With DFT (r2SCAN), we obtain for SrIr2Zn2 (space group I4/mmm) a states at Fermi level with spin-orbit coupling of 0.18 per eV per atom.
With r²SCAN+rVV10, we obtain for orthorhombic FrYbCdTe3 (space group No. 63) a states at Fermi level with spin-orbit coupling of 0.80 per eV per atom.
Calculations on cubic Ni3CrTe4 (space group No. 215) with DFT (r2SCAN) yield a states at Fermi level with spin-orbit coupling of 0.67 per eV per atom.
With DFT (r2SCAN), we obtain for orthorhombic Hf3AlN (space group No. 63) a states at Fermi level with spin-orbit coupling of 0.47 per eV per atom and a cohesive energy with spin-orbit coupling of 6.34 eV/atom.